Simulation summary

Task: estimate the r²SCAN+rVV10 result for Sr₄PbAs₄ in P-43n.
Answer: (001) surface energy (lowest-energy termination) 0.526 J/m²